Simulation summary

Crystal & Space group & Case & Functional & Remark & Result \\
\hline
monoclinic lanthanum calcium oxyborate & No. 8 & V$_{O}$ defect, Wyckoff position 2a (0.17, 0, 0.08) & r2SCAN with HSE06 band edges & - & ZPL energy for electron capture by the +2 charge state 3.17 eV; relaxation energy for electron capture in charge state +2 1.09 eV; mean phonon energy of the q → q − 1 electron-capture transition with q = +2 51 meV; Huang–Rhys factor (lower bound) for electron capture in the +2 charge state 21.3; classical ΔE$_b$ for nonradiative electron capture at charge +2 0.98 eV; emission peak energy for radiative electron capture in charge state +2 2.08 eV \\
tetragonal dysprosium niobate & No. 88 & Dy$_{Nb}$ defect & r2SCAN with HSE06 band edges & - & ZPL energy for electron capture by the +2 charge state 4.09 eV; relaxation energy for electron capture in charge state +2 2.96 eV; mean phonon energy of the q → q − 1 electron-capture transition with q = +2 35 meV; Huang–Rhys factor (lower bound) for electron capture in the +2 charge state 84.9; classical ΔE$_b$ for nonradiative electron capture at charge +2 0.11 eV; emission peak energy for radiative electron capture in charge state +2 1.14 eV \\
tetragonal sodium borohydride & No. 137 & Ca$_{Na}$ defect & r2SCAN with HSE06 band edges & - & ZPL (h⁺ capture at q = 0) 6.44 eV; Franck–Condon shift for hole capture at charge 0 0.56 eV; mean phonon energy E$_{ph}$ for capture of a hole by the 0 charge state 110 meV; lower bound on the Huang–Rhys factor S for hole capture in charge state 0 5.1; classical barrier for nonradiative hole capture in charge state 0 15.36 eV; free-to-bound emission peak (radiative hole capture, initial q = 0) 5.88 eV \\
AgAlTe2 & I-42d & Al vacancy & r2SCAN+rVV10 with HSE06 band edges & - & ZPL energy for electron capture by the -1 charge state 1.24 eV; relaxation energy for electron capture in charge state -1 0.09 eV; emission peak energy for radiative electron capture in charge state -1 1.15 eV; emission linewidth at room temperature for electron capture by the -1 charge state 0.16 eV \\
Ac3Si2S8I & C2/c & N on S's site, site 8f at 0.15 0.1 0.85 & r2SCAN+rVV10 with HSE06 band edges & further charges may be stable & ZPL energy for electron capture by the 0 charge state 3.19 eV; relaxation energy for electron capture in charge state 0 0.83 eV; mean phonon energy of the q → q − 1 electron-capture transition with q = 0 36 meV; Huang–Rhys factor (lower bound) for electron capture in the 0 charge state 23.2; classical ΔE$_b$ for nonradiative electron capture at charge 0 1.68 eV; emission peak energy for radiative electron capture in charge state 0 2.36 eV \\
Al5C3N & P63/mmc & N on Al's site, site 4f at 1/3 2/3 0.05 & r2SCAN with HSE06 band edges & further charges may be stable & ZPL (h⁺ capture at q = -3) 1.66 eV; Franck–Condon shift for hole capture at charge -3 0.57 eV; mean phonon energy E$_{ph}$ for capture of a hole by the -3 charge state 68 meV; lower bound on the Huang–Rhys factor S for hole capture in charge state -3 8.4; classical barrier for nonradiative hole capture in charge state -3 0.53 eV; free-to-bound emission peak (radiative hole capture, initial q = -3) 1.10 eV \\
α-beryllium oxide & - & V$_{O}$ defect & r2SCAN with HSE06 band edges & further charges may be stable & ZPL energy for electron capture by the +1 charge state 5.34 eV; relaxation energy for electron capture in charge state +1 1.72 eV; mean phonon energy of the q → q − 1 electron-capture transition with q = +1 91 meV; Huang–Rhys factor (lower bound) for electron capture in the +1 charge state 18.9; classical ΔE$_b$ for nonradiative electron capture at charge +1 1.90 eV; emission peak energy for radiative electron capture in charge state +1 3.62 eV \\
tetragonal AlIn$_2$As$_3$ & No. 119 & Cr$_{In}$ defect & r2SCAN+rVV10 with HSE06 band edges & - & ZPL (h⁺ capture at q = -1) 0.88 eV; Franck–Condon shift for hole capture at charge -1 0.14 eV; mean phonon energy E$_{ph}$ for capture of a hole by the -1 charge state 22 meV; lower bound on the Huang–Rhys factor S for hole capture in charge state -1 6.2; classical barrier for nonradiative hole capture in charge state -1 0.97 eV; free-to-bound emission peak (radiative hole capture, initial q = -1) 0.74 eV \\
cristobalite-like boron phosphate & - & Ge$_{B}$ defect & r2SCAN with HSE06 band edges & further charges may be stable & ZPL (h⁺ capture at q = 0) 5.41 eV; Franck–Condon shift for hole capture at charge 0 2.18 eV; mean phonon energy E$_{ph}$ for capture of a hole by the 0 charge state 73 meV; lower bound on the Huang–Rhys factor S for hole capture in charge state 0 29.7; free-to-bound emission peak (radiative hole capture, initial q = 0) 3.24 eV \\
cubic MoZnBa$_2$O$_6$ & No. 225 & Co$_{Zn}$ defect & r2SCAN with HSE06 band edges & further charges may be stable & ZPL energy for electron capture by the +2 charge state 1.92 eV; relaxation energy for electron capture in charge state +2 0.75 eV; mean phonon energy of the q → q − 1 electron-capture transition with q = +2 76 meV; Huang–Rhys factor (lower bound) for electron capture in the +2 charge state 9.8; emission peak energy for radiative electron capture in charge state +2 1.17 eV \\
monoclinic GaPoBr & No. 14 & V$_{Br}$ defect & r2SCAN+rVV10 with HSE06 band edges & - & ZPL (h⁺ capture at q = 0) 1.10 eV; Franck–Condon shift for hole capture at charge 0 0.68 eV; mean phonon energy E$_{ph}$ for capture of a hole by the 0 charge state 12 meV; lower bound on the Huang–Rhys factor S for hole capture in charge state 0 56.8; classical barrier for nonradiative hole capture in charge state 0 0.06 eV \\
Pb2ZrTiO6 & R3m & Co on Ti's site & r2SCAN with HSE06 band edges & further charges may be stable & ZPL energy for electron capture by the 0 charge state 3.01 eV; relaxation energy for electron capture in charge state 0 0.63 eV; mean phonon energy of the q → q − 1 electron-capture transition with q = 0 66 meV; emission peak energy for radiative electron capture in charge state 0 2.37 eV; emission linewidth at room temperature for electron capture by the 0 charge state 0.52 eV \\
monoclinic Ti$_2$PbO$_6$ & No. 12 & Ti$_{Pb}$ defect & r2SCAN with HSE06 band edges & further charges may be stable & ZPL energy for electron capture by the +1 charge state 1.30 eV; classical ΔE$_b$ for nonradiative electron capture at charge +1 0.00 eV \\
tetragonal ZnLa$_2$BaO$_5$ & No. 140 & V$_{La}$ defect & r2SCAN with HSE06 band edges & further charges may be stable & ZPL energy for electron capture by the -2 charge state 3.52 eV; relaxation energy for electron capture in charge state -2 0.93 eV; mean phonon energy of the q → q − 1 electron-capture transition with q = -2 52 meV; Huang–Rhys factor (lower bound) for electron capture in the -2 charge state 17.8; classical ΔE$_b$ for nonradiative electron capture at charge -2 1.80 eV; emission peak energy for radiative electron capture in charge state -2 2.59 eV \\
CaSiN2 & Pbca & Tb on Ca's site, site 8c at 0.15 0.23 0.19 & r2SCAN with HSE06 band edges & further charges may be stable & ZPL (h⁺ capture at q = 0) 3.86 eV; Franck–Condon shift for hole capture at charge 0 0.64 eV; mean phonon energy E$_{ph}$ for capture of a hole by the 0 charge state 69 meV; lower bound on the Huang–Rhys factor S for hole capture in charge state 0 9.4; classical barrier for nonradiative hole capture in charge state 0 4.04 eV; free-to-bound emission peak (radiative hole capture, initial q = 0) 3.22 eV \\
LaSiP3 & P21/c & Ge on P's site, site 4e at 0.16 0.06 0.46 & r2SCAN with HSE06 band edges & - & ZPL energy for electron capture by the 0 charge state 0.83 eV; relaxation energy for electron capture in charge state 0 0.20 eV; mean phonon energy of the q → q − 1 electron-capture transition with q = 0 34 meV; Huang–Rhys factor (lower bound) for electron capture in the 0 charge state 5.9; classical ΔE$_b$ for nonradiative electron capture at charge 0 0.50 eV; emission peak energy for radiative electron capture in charge state 0 0.63 eV \\
cubic double perovskite TaScBa$_2$O$_6$ & - & V$_{O}$ defect & r2SCAN with HSE06 band edges & further charges may be stable & ZPL (h⁺ capture at q = +1) 3.24 eV; mean phonon energy E$_{ph}$ for capture of a hole by the +1 charge state 57 meV; free-to-bound emission peak (radiative hole capture, initial q = +1) 2.37 eV \\
tetragonal ordered Mg$_{0.2}$Cd$_{0.8}$Te & No. 119 & Te$_{Cd}$ defect, crystallographic site 4e, x/a = 0, y/b = 0, z/c = 0.4 & r2SCAN+rVV10 with HSE06 band edges & further charges may be stable & ZPL (h⁺ capture at q = -2) 1.29 eV; Franck–Condon shift for hole capture at charge -2 0.33 eV; mean phonon energy E$_{ph}$ for capture of a hole by the -2 charge state 15 meV; classical barrier for nonradiative hole capture in charge state -2 0.70 eV; free-to-bound emission peak (radiative hole capture, initial q = -2) 0.96 eV; PL FWHM (300 K, hole capture, initial charge -2) 0.31 eV \\
tetragonal Sc$_2$La$_2$BaO$_7$ & No. 136 & K$_{Ba}$ defect & r2SCAN with HSE06 band edges & - & ZPL energy for electron capture by the 0 charge state 4.58 eV; relaxation energy for electron capture in charge state 0 1.15 eV; mean phonon energy of the q → q − 1 electron-capture transition with q = 0 52 meV; Huang–Rhys factor (lower bound) for electron capture in the 0 charge state 22.3; classical ΔE$_b$ for nonradiative electron capture at charge 0 2.57 eV; emission peak energy for radiative electron capture in charge state 0 3.43 eV \\
β-silicon nitride & - & Y$_{Si}$ defect & DD-RSH-CAM & - & ZPL energy for electron capture by the 0 charge state 5.53 eV; relaxation energy for electron capture in charge state 0 2.38 eV; emission peak energy for radiative electron capture in charge state 0 3.15 eV; emission linewidth at room temperature for electron capture by the 0 charge state 0.98 eV \\
zinc-blende gallium phosphide & No. 216 & P$_{Ga}$ defect & DD-RSH-CAM & - & ZPL energy for electron capture by the +2 charge state 1.22 eV; relaxation energy for electron capture in charge state +2 0.30 eV; mean phonon energy of the q → q − 1 electron-capture transition with q = +2 34 meV; Huang–Rhys factor (lower bound) for electron capture in the +2 charge state 8.9; classical ΔE$_b$ for nonradiative electron capture at charge +2 0.72 eV; emission peak energy for radiative electron capture in charge state +2 0.92 eV \\
monoclinic strontium dialuminate & No. 15 & Ti$_{Al}$ defect, 8f (0.17, 0.09, 0.79) & r2SCAN with HSE06 band edges & - & ZPL (h⁺ capture at q = 0) 4.18 eV; Franck–Condon shift for hole capture at charge 0 1.55 eV; mean phonon energy E$_{ph}$ for capture of a hole by the 0 charge state 79 meV; lower bound on the Huang–Rhys factor S for hole capture in charge state 0 19.5; free-to-bound emission peak (radiative hole capture, initial q = 0) 2.63 eV \\
rhombohedral In$_4$CdAs$_4$Se & No. 160 & V$_{Se}$ defect & r2SCAN+rVV10 with HSE06 band edges & - & ZPL (h⁺ capture at q = +1) 0.25 eV; Franck–Condon shift for hole capture at charge +1 0.53 eV; mean phonon energy E$_{ph}$ for capture of a hole by the +1 charge state 8 meV; lower bound on the Huang–Rhys factor S for hole capture in charge state +1 65.0; classical barrier for nonradiative hole capture in charge state +1 0.04 eV \\
monoclinic In$_2$Sr$_2$O$_5$ & No. 12 & O$_{i}$ defect & r2SCAN with HSE06 band edges & - & ZPL (h⁺ capture at q = -1) 2.08 eV \\
rock-salt PbTe & Fm-3m & O on Te's site & r2SCAN+rVV10 with HSE06 band edges & - & ZPL (h⁺ capture at q = -2) 0.93 eV; Franck–Condon shift for hole capture at charge -2 0.40 eV; mean phonon energy E$_{ph}$ for capture of a hole by the -2 charge state 10 meV; lower bound on the Huang–Rhys factor S for hole capture in charge state -2 38.1; classical barrier for nonradiative hole capture in charge state -2 0.18 eV; free-to-bound emission peak (radiative hole capture, initial q = -2) 0.53 eV \\
2H-molybdenum disulfide & - & Ir$_{Mo}$ defect & DFT-HSE06 & - & ZPL (h⁺ capture at q = -1) 0.87 eV; Franck–Condon shift for hole capture at charge -1 0.26 eV; mean phonon energy E$_{ph}$ for capture of a hole by the -1 charge state 17 meV; classical barrier for nonradiative hole capture in charge state -1 0.36 eV; free-to-bound emission peak (radiative hole capture, initial q = -1) 0.61 eV; PL FWHM (300 K, hole capture, initial charge -1) 0.28 eV \\
BeSiP2 & I-42d & interstitial Be & r2SCAN with HSE06 band edges & - & ZPL (h⁺ capture at q = +1) 1.20 eV; Franck–Condon shift for hole capture at charge +1 0.47 eV; free-to-bound emission peak (radiative hole capture, initial q = +1) 0.73 eV; PL FWHM (300 K, hole capture, initial charge +1) 0.38 eV \\
trigonal MgCa$_2$BaSi$_2$O$_8$ & No. 147 & N$_{O}$ defect, on the 6g position, fractional coordinates 0.12, 0.35, 0.68 & r2SCAN with HSE06 band edges & - & ZPL energy for electron capture by the 0 charge state 4.34 eV; relaxation energy for electron capture in charge state 0 1.28 eV; mean phonon energy of the q → q − 1 electron-capture transition with q = 0 73 meV; Huang–Rhys factor (lower bound) for electron capture in the 0 charge state 17.7; emission peak energy for radiative electron capture in charge state 0 3.06 eV \\
monoclinic hafnium tetraiodide & No. 15 & V$_{I}$ defect, 8f (0.05, 0.37, 0.12) & r2SCAN+rVV10 with HSE06 band edges & - & ZPL (h⁺ capture at q = 0) 1.89 eV; Franck–Condon shift for hole capture at charge 0 0.59 eV; mean phonon energy E$_{ph}$ for capture of a hole by the 0 charge state 14 meV; lower bound on the Huang–Rhys factor S for hole capture in charge state 0 41.6; classical barrier for nonradiative hole capture in charge state 0 0.72 eV; free-to-bound emission peak (radiative hole capture, initial q = 0) 1.30 eV \\
Si5O(PO4)6 & R-3 & C on O's site, site 18f at 0.08 0.87 0.14 & r2SCAN with HSE06 band edges & - & ZPL (h⁺ capture at q = -1) 4.63 eV; Franck–Condon shift for hole capture at charge -1 2.82 eV; mean phonon energy E$_{ph}$ for capture of a hole by the -1 charge state 53 meV; lower bound on the Huang–Rhys factor S for hole capture in charge state -1 53.7; classical barrier for nonradiative hole capture in charge state -1 0.29 eV; free-to-bound emission peak (radiative hole capture, initial q = -1) 1.81 eV \\
tetragonal BaTiO3 & P4mm & Co on Ba's site & r2SCAN with HSE06 band edges & further charges may be stable; By its imaginary polar vibration the perfect crystal would distort at 0 K, and these numbers are for the undistorted form & ZPL (h⁺ capture at q = 0) 1.88 eV; classical barrier for nonradiative hole capture in charge state 0 0.07 eV \\
monoclinic yttrium oxyfluoride & No. 14 & N$_{O}$ defect & r2SCAN with HSE06 band edges & - & ZPL energy for electron capture by the 0 charge state 4.14 eV; relaxation energy for electron capture in charge state 0 1.29 eV; mean phonon energy of the q → q − 1 electron-capture transition with q = 0 52 meV; Huang–Rhys factor (lower bound) for electron capture in the 0 charge state 24.6; classical ΔE$_b$ for nonradiative electron capture at charge 0 1.58 eV; emission peak energy for radiative electron capture in charge state 0 2.85 eV \\